Calculations on an O_{P} center in Sr₃Al₂P₄ [C2/c] (8f site at (0.16, 0.08, 0.58), most favorable growth conditions for the defect) with r2SCAN with HSE06 band edges yield a formation energy with the Fermi level at midgap of 1.06 eV.
With r2SCAN meta-GGA, we obtain for the (112) surface of ZrGa [I4₁/amd] a work function of 4.3 eV.
With HSE06 hybrid DFT, we obtain for chalcopyrite MgGeAs₂ (ε_biax = +1.2% in the (100) plane) a calculated bandgap of 1.5 eV.
With r2SCAN+rVV10, we obtain for PdGeS₃ [C2/m] a mean nearest-neighbour (NN) distance of germanium for a coordination number of 4 of 2.232 Å.
Calculations on SrCuIn [C2/m] with r2SCAN meta-GGA yield a real part of the dielectric function at 633 nm of -7.1 and an imaginary part of the dielectric function at 633 nm of 14.
Calculations on TlInGe₂Cl₈ [P-1] with r2SCAN+rVV10 yield an average volume of thallium atoms by Bader partitioning of 31.1 Å³, an average volume of indium atoms by Bader partitioning of 14.2 Å³, an average volume of germanium atoms by Bader partitioning of 21.6 Å³ and an average volume of chlorine atoms by Bader partitioning of 29.6 Å³.
Calculations on a Cd_{Ge} center in Ag₂CdGeS₄ [Pmn2₁] (in the growth regime where the defect forms most readily) with r2SCAN with HSE06 band edges yield a formation energy at the VBM for charge state 0 of 2.17 eV and a formation energy at the VBM for charge state -2 of 3.59 eV.
Calculations on GeSi₂N₄ [P2₁/m] (temperature: 300) with Boltzmann equation in PET-MAD, on a structure that the potential relaxed and DFT didn't yield a proportion of lattice thermal conductivity due to interband phonon tunnelling at 300 K (Boltzmann transport, machine-learned interatomic potential) of 0.00 %, a 4-phonon scattering normalised by total scattering for heat-transporting modes at 300 K (phonon Boltzmann equation, MLFF) of 3.0 %, a phonon mean free path at 50% cumulative lattice thermal conductivity at 300 K (BTE, machine-learning potential) of 204.7 nm, a κ_L along a at 300 K (MLIP, BTE) of 57.98 W m⁻¹ K⁻¹, a MLIP-BTE κ_l ∥ b at 300 K of 151.12 W m⁻¹ K⁻¹ and a c-axis κ_lat at 300 K from Boltzmann transport with a machine-learned force field of 54.39 W m⁻¹ K⁻¹.
With r2SCAN+rVV10, we obtain for SrCa₂PuTe₄ [P2/m] a μ_0M_s of 0.26 T and a P(E_F) of 70 %.
Calculations on CaYAgS₃ [P2₁/m] with HSE06 hybrid DFT yield an atomic volume of 22 Å3/atom.
Calculations on YSc₂HfAs₄ [P2/m] with r2SCAN meta-GGA yield a (ρλ)_max (worst transport axis) of 23.9 ×10⁻¹⁶ Ω m².
Calculations on SrRuIrP₂ [I-4m2] with r2SCAN meta-GGA yield an imaginary part of the interband dielectric function at 0.5 eV of 14, an imaginary part of the interband dielectric function at 0.75 eV of 6.8, an imaginary part of the interband dielectric function at 1 eV of 10, an imaginary part of the interband dielectric function at 1.25 eV of 9.5, an imaginary part of the interband dielectric function at 1.5 eV of 12 and an imaginary part of the interband dielectric function at 2 eV of 14.
With r2SCAN meta-GGA, we obtain for Hf₂Fe₃Co [R-3m] a net magnetic moment μ of 1.2 μB/atom.
Calculations on MgRhSb [F-43m] with DFT (PBEsol) yield a stiffness matrix element C44 of 35.05 GPa, a polycrystalline Poisson's ratio ν (Hill average) of 0.353, a longitudinal sound velocity v_l (polycrystalline) of 4.675 km s⁻¹, a polycrystalline shear wave velocity of 2.229 km s⁻¹ and a Θ_D (elastic) of 276.6 K.
Calculations on Fe2Ni6Ge [C2/m] with r2SCAN meta-GGA yield an iron site moment of 3.04 μ_B.
With DFT (PBEsol), we obtain for Ba₂CuAgC [P4/mmm] a frequency of the lowest Γ-point optical mode (negative values denote imaginary frequencies) of 31.22 1/cm.